Simulation summary

| Crystal | Space group | Method | Result |
|---|---|---|---|
| wurtzite InN | P63mc | DFT (PBE) | cell volume (4 atoms) 65.85 Å³; volume per atom 16.46 Å³ |
| Na2BrCl | P4/mmm | rSCAN | conventional cell volume 96.59 Å³; number of formula units Z 1 |
| tetragonal In2BP3 | I-4m2 | MACE-MPA-0 (machine-learned potential) | volume of the unit cell 251.2 Å³; number of atoms in the cell 12 |
| monoclinic NiC2N2H4S4 | P21/c | r2SCAN+rVV10 | unit-cell volume (52 atoms) 734.2 Å³ |